Crystal, Space group, Functional, Result
quartz-type GeO2, -, PBE, unit cell volume (9 atoms) 129.3 Å³; volume per atom 14.37 Å³
La3Mg, Pm-3m, r2SCAN, unit cell volume (Z = 1) 135.4 Å³
V3Te2, I4/mmm, r2SCAN+rVV10, unit cell volume (10 atoms) 198.3 Å³; volume per atom 19.83 Å³
Mg3Pd2Sn2, C2/m, r2SCAN, unit cell volume 273.0 Å³; number of atoms in the cell 14